PbSi2Ge3 (space group C222) by PET-OMAD-S (machine-learned potential) → cell volume V 580.0 Å³, number of atoms in the cell 24
tetragonal CuHg2AlSe4 (space group No. 82) by HSE06 → cell volume V 406.5 Å³, number of atoms in the cell 16
Ti3Cu4SiGe (space group P-62m) by r2SCAN → conventional cell volume 248.0 Å³, number of formula units Z 2
ZrNb2N (space group P4/nmm) by r2SCAN → volume of the conventional unit cell 242.6 Å³, number of atoms in the cell 16, volume per atom 15.16 Å³
scheelite-type CaMoO4 by PET-MAD-S 1.6 (machine-learned potential) → volume of the conventional unit cell 311.6 Å³, number of formula units Z 4
monoclinic Al3P2As (space group No. 9) by PBE → unit cell volume 522.3 Å³, number of atoms in the cell 24
tetragonal Ag2GaBSe4 (space group No. 82) by r2SCAN → unit cell volume (Z = 2) 351.5 Å³, volume per atom 21.97 Å³
tetragonal TaAu (space group No. 129) by r2SCAN → volume of the unit cell (Z = 2) 70.44 Å³, volume per atom 17.61 Å³
Sr3Pd8Zn (space group R3m) by r2SCAN → unit-cell volume (hexagonal axes, 36 atoms) 697.7 Å³
monoclinic TlAsSe2 (space group No. 14) by optB88-vdW → unit cell volume 1822 Å³, number of formula units Z 16, volume per atom 28.47 Å³
trigonal TaSeS (space group No. 156) by vdW-DF3-opt2 → cell volume V 60.69 Å³, number of formula units Z 1
cubic LiHgP (space group No. 216) by LDA → unit cell volume 217.1 Å³, number of formula units Z 4
orthorhombic TiGe (space group No. 62) by SevenNet-0 (machine-learned potential) → volume of the conventional unit cell 128.7 Å³, number of formula units Z 4
orthorhombic Cs3AuGe4 (space group No. 59) by LAK → conventional cell volume 612.8 Å³, number of atoms in the cell 16
trigonal PbCd2Se3 (space group No. 156) by r2SCAN → cell volume 384.7 Å³, number of formula units Z 2
trigonal ZrGe2O6 (space group No. 162) by r²SCAN+rVV10 → volume of the conventional unit cell 93.51 Å³, number of formula units Z 1